The point defect V_Sc in wolframite-type NbScO4 (P2/c) was studied in r2SCAN with HSE06 band edges (remark: further charges may be stable), where its (2+/+) level relative to the valence band maximum equals 1.57 eV, its (2+/+) level's depth below the conduction band minimum equals 3.56 eV, its (+/3-) level relative to the valence band maximum equals 1.60 eV and its (+/3-) level's depth below the conduction band minimum equals 3.53 eV. PbAlFe2Mn4 (I4/mmm) was studied in mBEEF (remark: doubtful), where its formation energy equals 0.11 eV per atom. Within HISS, Mo2W3Ta3 (Immm) is found to have a volume of 16.3 Å³ per atom. Within r2SCAN, Rb2In2Te6O16 (P-1) is found to have a closest Te–O contact distance of 1.87 Å, a closest In–O contact distance of 2.15 Å and a closest Rb–O contact distance of 2.84 Å. rock-salt LiBr (Fm-3m) was studied in r2SCAN, where its C11 equals 48.1 GPa, its C12 equals 17.8 GPa and its C44 equals 21.2 GPa. When it is measured, the C11 is 39.4 GPa (single crystal, 298 K), the C12 is 18.8 GPa (rock salt, single crystal) and the C44 is 18.85 GPa (300 K). AuHf2C (Cmcm) was studied in r2SCAN, where its bulk modulus B0 equals 181 GPa. NiSi(001)/Si(001) junction with Ti replacing Ni at the interface (0.56×10¹⁴ cm⁻²) was studied in r2SCAN (remark: an idealized interface; this method failed its lab check), where its ΔSBH for electrons (doped − undoped) equals -0.05 eV. Within r2SCAN, double perovskite Ca3TeO6 is found to have an electron polaron coupling constant α of 2.57, an Eb (electron polaron) of 163 meV, a polaron-renormalized electron effective mass of 0.98 mₑ and a ⟨ħω_LO⟩ of 61 meV. Within r2SCAN, a (10-110)-oriented surface of Ti5C4N (R-3m) (terminated by Ti5C4N over Ti5C4N) is found to have a vacuum work function of 4.01 eV. Within r2SCAN, a dilute Ba dopant in WC-type ZrTe (remark: it replaces Zr; with a chemical potential of -0.74 eV for the replaced atom) is found to have a dissolution energy from the elemental solute of 0.70 eV. Cd3Mg2Se5 (I-4m2) was studied in a search for surface states (r2SCAN+rVV10) (remark: may differ on a face or cut of like energy), where its computed energy depth to which empty surface states extend into the bandgap equals 0.00 eV, its computed intrusion of filled surface bands into the bulk gap equals 0.09 eV and its computed portion of the bandgap spanned by surface states equals 0.09 eV. Within HSE06+SOC, positive charge carriers (holes) in AlCuSeS (Cc) is found to have a maximum power factor per unit relaxation time (PF/τ) for Seebeck magnitudes ≥ 100 μV/K at room temperature of 6.1 ×10¹⁰ W/(m K² s). Sc2WCoOs4B2 (P2/m) was studied in r2SCAN, where its net spin moment equals 0.00 μB/atom. Within PBEsol, YLiK2I6 (R3) is found to have a volume of 39.1 Å³ per atom. Mn3ZnO7 (R-3) was studied in r2SCAN+U+rVV10, where its energy above hull (E_hull) equals 31 meV/atom and its density ρ equals 4.91 g/cm3. WSc2Y4O12 (P1) was studied in vdW-DF2 (remark: doubtful), where its harmonic mean of the directional hole effective masses equals 3.587 mₑ. Within HSE06, a (001)-oriented surface of CdMgSi2As4 (I-4) (terminated by a half-occupied layer of As over CdSi, from the bulk band edges) is found to have a surface ionization potential of 5.70 eV. Within r2SCAN, Rb2Sb2OF10 (P21/c) is found to have a shear elastic modulus of 8.3 GPa, an E of 21.1 GPa, a Poisson ratio (ν) of 0.27, a density ρ of 4.09 g/cm3, a bulk modulus under hydrostatic loading of 15.0 GPa and a universal anisotropy index (5G_V/GR + KV/KR − 6) of 1.2. Co2W4C (Fd-3m) was studied in r2SCAN, where its largest site-resolved magnetic moment equals 0.97 μ_B, its saturation magnetization equals 0.24 T, its abs((N_↑ − N_↓)/(N_↑ + N_↓)) at EF equals 35 % and its E(lowest non-FM order) − E(FM) equals 11 meV per magnetic atom. Within r2SCAN, Fe3VSi4 (R3) is found to have a largest sphere-integrated spin magnetic moment of 1.43 μ_B. Th2CH (P3m1) was studied in r2SCAN, where its thorium 6d occupation number per atom equals 2.6, its thorium 5f occupation number per atom equals 0.5, its barycentre of the filled part of the Th 5f band referenced to the Fermi energy equals -1.99 eV, its carbon 2p occupation number per atom equals 3.0, its barycentre of the filled part of the C 2p band referenced to the Fermi energy equals -2.43 eV and its hydrogen 1s occupation number per atom equals 1.1. Within r2SCAN, Zn2PtBa2 (C2/m) is found to have a C44 of 14.5 GPa, a C55 of 15.8 GPa, a C66 of 13.1 GPa, a C15 of -3.5 GPa, a C25 of -2.2 GPa and a C35 of -6.4 GPa. Within r2SCAN, La2MgAu4Sn (P-3m1) (remark: metallic, and in good metals electrons carry most of the heat) is found to have a Pugh's ratio B/G of 4.22, a speed of longitudinal sound waves of 3.18 km/s, a vt of 1.35 km/s, a mean sound velocity vm of 1.53 km/s, a T_Debye of 158 K and a minimum lattice thermal conductivity κ_min of 0.40 W/(m·K). C20H11F2NO2 (P-1) was studied in r2SCAN, where its band gap Eg neglecting spin-orbit coupling (r2SCAN) equals 2.17 eV. Within r2SCAN, Co5Mn (P4/mmm) is found to have a bulk modulus B0 of 186 GPa. Positive charge carriers (holes) in fluor-topaz (Al2SiO4F2) was studied in HSE06+SOC, where its S at carrier concentration 1e+18 cm⁻³ and T = 300 K equals 638 μV/K, its S at carrier concentration 1e+19 cm⁻³ and T = 300 K equals 441 μV/K, its S at carrier concentration 1e+20 cm⁻³ and T = 300 K equals 247 μV/K and its S at carrier concentration 1e+21 cm⁻³ and T = 300 K equals 88 μV/K. Within r2SCAN, TiPaRbO5 (C2/c) is found to have a principal component of the electric field gradient at the titanium site of -1.61 ×10²¹ V/m², an EFG asymmetry (Ti) of 0.51, a magnitude of the Ti quadrupole coupling constant of 9.61 MHz and a highest pure quadrupole resonance frequency of titanium of 2.00 MHz. NiMgB4 (Cmmm) was studied in r2SCAN, where its unscreened Drude plasma energy equals 3.79 eV, its minimum unscreened plasma energy over polarizations equals 2.73 eV, its lowest plasmon energy equals 20.98 eV, its solar absorptance αs (opaque) equals 55 %, its fraction of daylight transmitted by a 10-nm-thick film equals 32 % and its hyperbolic bandwidth equals 0.00 eV. PdCoV6 (Pm-3) was studied in r2SCAN, where its electron-phonon coupling constant λ equals 1.114 and its electron mean free path at room temperature equals 1.718 nm. La2OSeF2 (R-3m) (at p = 4 GPa) was studied in SevenNet-0 (machine-learned potential), where its volume equals 17.9 Å³ per atom. Ce2NSBr2 (Pmc21) was studied in r2SCAN+rVV10, where its sulfur 3p occupation number per atom equals 4.5, its S 3p-band center vs. VBM (occupied states) equals -3.49 eV, its bromine 4p occupation number per atom equals 5.3 and its Br 4p-band center vs. VBM (occupied states) equals -3.32 eV. HfLiScSe4 (Imma) was studied in BLYP, where its volume equals 25.7 Å³ per atom.